Computed values

tetragonal AlCo2Ta2 (P4/mbm, No. 127) by r²SCAN => logarithmic derivative of the magnetic moment with respect to volume 3.43, bulk modulus under hydrostatic loading 199 GPa
Mn2AlO6 (P-31m) by r²SCAN+U => logarithmic derivative of the magnetic moment with respect to volume 0.78, bulk modulus under hydrostatic loading 217 GPa
hexagonal FeLu6Sb2 (P-62m, No. 189) by r²SCAN => logarithmic derivative of the magnetic moment with respect to volume 1.21, bulk modulus under hydrostatic loading 68.7 GPa
rhombohedral PtLiF6 (R-3, No. 148) by r²SCAN => logarithmic derivative of the magnetic moment with respect to volume 0.02, bulk modulus under hydrostatic loading 23.0 GPa
cubic SnFe4Sc (F-43m, No. 216) by r²SCAN => logarithmic derivative of the magnetic moment with respect to volume 1.10, bulk modulus under hydrostatic loading 78.0 GPa
hexagonal Pd3Mn (P6_3/mmc, No. 194) by r²SCAN => logarithmic derivative of the magnetic moment with respect to volume 0.11, bulk modulus under hydrostatic loading 161 GPa